{"formula": "LiZrIrSi", "sg": "F-43m", "xc": "PBEsol on HSE06 bands+SOC", "electron mobility (directional average, 300 K) [cm²/(V s)]": 178.9, "μ_h (300 K, directional average) [cm²/(V s)]": 57.93}
{"formula": "ZnO", "sg": "F-43m", "xc": "PBEsol on HSE06 bands+SOC", "electron mobility (directional average, 300 K) [cm²/(V s)]": 401.6, "mean μ_e in the strained plane at 300 K [cm²/(V s)]": 401.6, "μ_e at 300 K (⊥ strained plane) [cm²/(V s)]": 401.6, "experimental value": "ZnO (zincite, P63mc): electron mobility 200 cm²/(V s) (lattice mobility)"}